{"formula": "melt-quenched amorphous 63TiO2–37HfO2 (mol%)", "xc": "r2SCAN+rVV10", "remark": "a learned potential made the glass", "harmonic phonon specific heat at 500 K [J/g·K]": 0.515, "harmonic phonon specific heat at 600 K [J/g·K]": 0.534}
{"formula": "Ca6Si2Sb", "sg": "No. 71", "xc": "r2SCAN", "lightness (L*)": 68, "a* value": 4, "colour coordinate b*": -10, "C* (CIELAB color)": 11}
{"formula": "In5Mg3Au4", "sg": "No. 215", "xc": "PET-OMat-S (machine-learned potential)", "lowest zone-centre optic mode frequency (negative when imaginary) [cm^-1]": 47.37}
{"formula": "Sn4Se3S2", "sg": "No. 12", "case": "(31-2) surface plane, terminated by S over Sn4Se3", "xc": "r2SCAN+rVV10", "E_surf [J/m^2]": 0.31}
{"formula": "AgPt3", "sg": "No. 25", "xc": "HSE06", "formation energy per atom [eV atom⁻¹]": 0.03}
{"formula": "C7H12O10PbS", "sg": "P-1", "xc": "r2SCAN+rVV10", "single-crystal elastic constant C45 [GPa]": -7.5, "single-crystal elastic constant C46 [GPa]": -1.3, "single-crystal elastic constant C56 [GPa]": 2.2}
{"formula": "CrLi3Cl6", "sg": "No. 148", "xc": "r2SCAN+U shifted to the HSE06 gap", "long-wavelength index of refraction": 1.80, "ε_inf": 3.23, "n(589 nm)": 1.84, "static electronic birefringence": 0.005, "optical birefringence at 589 nm": 0.006, "Abbe value": 25}
{"formula": "CsPbF3(100) covered by TaN(10-11) [P-62m]", "xc": "r2SCAN+rVV10 with HSE06 band edges", "remark": "this method failed a lab check: a barrier's change between two metals on one substrate", "p-type Schottky barrier [eV]": 1.48}
{"formula": "TaZrO4", "sg": "No. 14", "xc": "r2SCAN", "single-crystal elastic constant C11 [GPa]": 299, "single-crystal elastic constant C12 [GPa]": 194, "single-crystal elastic constant C13 [GPa]": 183, "single-crystal elastic constant C22 [GPa]": 269, "single-crystal elastic constant C23 [GPa]": 195, "single-crystal elastic constant C33 [GPa]": 364}
{"formula": "Bi3PtSr", "sg": "No. 31", "xc": "r2SCAN+rVV10", "calculated band gap Eg [eV]": 0.00}
{"formula": "AlZnSbTe", "sg": "No. 160", "case": "temperature: 300", "xc": "HSE06", "phonon thermal conductivity in the direction of highest conductivity at room temperature from HSE06 Boltzmann transport calculations [W m-1 K-1]": 16.00, "Tr(κL)/3 of the isotope-pure crystal at room temperature from the phonon Boltzmann equation with HSE06 [W m-1 K-1]": 16.04, "four-phonon scattering fraction for heat-carrying phonons at room temperature (BTE, HSE06) [%]": 14.8, "HSE06 BTE mean free path Λ50 at 50% thermal conductivity accumulation at room temperature [nm]": 93.6, "a-axis lattice thermal conductivity at room temperature (BTE, HSE06) [W m-1 K-1]": 16.00, "lattice thermal conductivity κb at room temperature from HSE06 BTE calculations [W m-1 K-1]": 16.00}
{"formula": "Bi4Sc2Ba3", "sg": "No. 12", "case": "(100) biaxial strain, ε = -0.75%", "xc": "WC", "remark": "doubtful", "directional harmonic mean hole mass ⟨1/mh*⟩⁻¹ [m₀]": 0.588}